Computed values

compound, symmetry, system, theory, remark, result
LiCeYS4, Imma, -, r2SCAN+rVV10, -, Li–S nearest-neighbor distance 2.55 Å; Ce–S nearest-neighbor distance 2.70 Å; Y–S nearest-neighbor distance 2.73 Å
CsRbAuBi, Ama2, -, DFT (PBEsol), -, CBM effective mass 0.21 m0
NaTc2Br8, P-1, -, r2SCAN+rVV10, -, hull distance 41 meV atom⁻¹; cohesive energy of the solid 3.13 eV atom⁻¹; crystallographic density Dx 4.62 g/cm³
In4N3As, Pmm2, -, r2SCAN+SOC, -, density of states N(E) averaged over approximately EF ± 0.2 eV 0.086 states/eV per atom
C20H18Cr, P2_1/c, -, r2SCAN+rVV10, -, average volume per atom 9.6 Å³ per atom
CsRb2Mn3Cl9, R-3m, -, r2SCAN+U+rVV10, -, valence-band separation Ev1 − Ev2 within the VBM spin channel 0.00 eV
InSbTe2, R3m, -, r2SCAN+rVV10, -, Sb–Te nearest-neighbor distance 3.05 Å; In–Te nearest-neighbor distance 3.19 Å
MnSnVF6, P-31c, -, HSE06 hybrid DFT, -, magnitude of the largest Mn magnetic moment within atomic spheres 4.28 μ_B; magnitude of the largest V magnetic moment within atomic spheres 2.28 μ_B
TiNbSiGe, Pmm2, -, r2SCAN meta-GGA, -, heat of formation -0.38 eV atom⁻¹
AgNbS2, P63/mmc, -, r2SCAN meta-GGA, -, principal EFG component Vzz at the Ag site -18.9 ×10²¹ V/m²; EFG asymmetry (Ag) 0.00; principal EFG component Vzz at the Nb site -4.85 ×10²¹ V/m²; EFG asymmetry (Nb) 0.00; absolute value of eQV_zz/h at the niobium nucleus 37.6 MHz; highest-frequency Nb NQR line 6.26 MHz
ZrNb2Te6, C2/m, -, r2SCAN+rVV10, -, logarithmic volume derivative of the magnetic moment 4.00; bulk modulus 29.8 GPa
hexagonal GaN, -, phosphorus substitutional on nitrogen paired with a cadmium substitutional on gallium (P_N–Cd_Ga), HSE06 hybrid DFT, Cd_Ga–P_N(+4) can rearrange into a lower defect; Cd_Ga–P_N(+4) may not be converged; Cd_Ga–P_N can rearrange into a lower defect, metastable ε(+4/+3) − Ev 0.76 eV; metastable Ec − ε(+4/+3) 2.43 eV